First-principles data

[G₀W₀@r2SCAN (with r2SCAN's spin-orbit coupling added)] Ca3SnN3 in R-3, rhombohedral: theoretical direct bandgap Eg,dir (G0W0 with SOC) = 2.34 eV, smallest vertical gap minus band gap by single-shot GW including spin-orbit effects = 0.37 eV
[G₀W₀@r2SCAN] 3C-SiC: theoretical direct bandgap Eg,dir (G0W0 with SOC) = 6.02 eV, smallest vertical gap minus band gap by single-shot GW including spin-orbit effects = 3.45 eV
[G₀W₀@r2SCAN] ScAl3N4 in Cm: theoretical direct bandgap Eg,dir (G0W0 with SOC) = 5.57 eV, smallest vertical gap minus band gap by single-shot GW including spin-orbit effects = 0.14 eV